DFT (LDA) predicts that FeCoPI (#25) has a unit-cell volume (Z = 1) of 68.96 Å³.
r2SCAN-L predicts that MgNb2Ti (#123) has a unit cell volume (Z = 1) of 73.41 Å³ and a volume per atom of 18.35 Å³.
DFT (r2SCAN) predicts that LiSrInAs2 (#119) has a cell volume of 237.8 Å³ and a number of atoms in the cell of 10.
MACE-MPA-0 (machine-learned potential) gives YbAu2Si2 (#139) a unit cell volume of 190.9 Å³, a number of atoms in the cell of 10 and a volume per atom of 19.09 Å³.
DFT (LDA) gives CsRbSr2As2 (#99) a unit-cell volume of 224.1 Å³ and a number of formula units Z of 1.
DFT (r2SCAN) gives TaVO5 (#2) a conventional cell volume of 155.1 Å³ and a number of formula units Z of 2.
r2SCANh gives Ba16Mn7CrO32 (C2/m) a volume of the unit cell of 1625 Å³ and a number of formula units Z of 2.
hybrid DFT (HSE06) gives RuNi3 (#139) (remark: doubtful: the cells may be in different spin or electronic states, so their differences needn't come from the stated change) a unit cell volume (Z = 2) of 89.14 Å³.
DFT (r2SCAN) predicts that KCu2Au3 (P6/mmm) has a volume of the unit cell (6 atoms) of 114.4 Å³.
MACE-MPA-0 (machine-learned potential) gives AlTaO4 (#12) a volume of the unit cell of 292.5 Å³ and a number of formula units Z of 4.
DFT (PBEsol) predicts that Ba2Ge3Si (#187) has a volume of the unit cell of 159.4 Å³ and a number of atoms in the cell of 6.
DFT (r2SCAN) predicts that SrRhPuO6 (#163) has a volume of the conventional unit cell (Z = 2) of 263.5 Å³.
DFT (LDA) gives GeSi3C3Sn (#6) a volume of the conventional unit cell (Z = 1) of 108.9 Å³ and a volume per atom of 13.61 Å³.
hybrid DFT (HSE06) predicts that CaW2O6 (#62) has a unit cell volume (Z = 4) of 460.4 Å³.
DFT (PBE) gives HoNiAl9 (#194) a cell volume (22 atoms) of 384.6 Å³ and a volume per atom of 17.48 Å³.
hybrid DFT (HSE06) gives Ba2ZnF6 (#139) a unit-cell volume (Z = 2) of 277.4 Å³.
vdW-DF-cx predicts that WNb (#67) has a volume of the unit cell of 133.0 Å³, a number of formula units Z of 4 and a volume per atom of 16.63 Å³.
MACE-MPA-0 (machine-learned potential) gives Sn4SeTe3 (#13) a unit cell volume (16 atoms) of 503.3 Å³.
rSCAN predicts that half-Heusler NbIrGe has a unit cell volume (12 atoms) of 213.5 Å³.
PET-OMat-S (machine-learned potential) gives Ga4As3N (#221) a volume of the unit cell of 140.0 Å³ and a number of atoms in the cell of 8.
DFT (r2SCAN) gives Co2Si-type Sr2Ge a volume of the conventional unit cell (12 atoms) of 404.2 Å³.
DFT (r2SCAN) predicts that La3NiZn3 (#44) has a conventional cell volume (Z = 2) of 342.2 Å³.
revTPSS gives InGaPSb (Pmm2) a unit-cell volume of 217.0 Å³ and a number of formula units Z of 2.
DFT (r2SCAN) gives InPSSe3 (P1) a volume of the conventional unit cell of 167.6 Å³ and a number of formula units Z of 1.
MACE-MPA-0 (machine-learned potential) predicts that Mg4ReGa (#216) has a cell volume V of 439.0 Å³, a number of formula units Z of 4 and a volume per atom of 18.29 Å³.
DFT (r2SCAN) gives Ni2Mo2AgCu3 (#99) a unit cell volume (8 atoms) of 103.7 Å³ and a volume per atom of 12.96 Å³.
DFT (r2SCAN) predicts that K4Br3Cl (#221) has a unit-cell volume of 279.5 Å³ and a number of formula units Z of 1.
DFT (r2SCAN) predicts that ScAl2Ge2 (#164) has a cell volume of 95.80 Å³ and a number of formula units Z of 1.
DFT (PBE) gives La2GaAlO6 (#123) a conventional cell volume of 115.4 Å³ and a number of formula units Z of 1.
DFT (PBEsol) predicts that wurtzite ZnO (P63mc) has a unit cell volume of 47.19 Å³ and a number of atoms in the cell of 4.
SevenNet-0 (machine-learned potential) gives Cd5S4Te (#119) a unit cell volume (20 atoms) of 560.5 Å³.
mBEEF predicts that WRhNi4 (#216) has a cell volume V of 273.5 Å³ and a number of formula units Z of 4.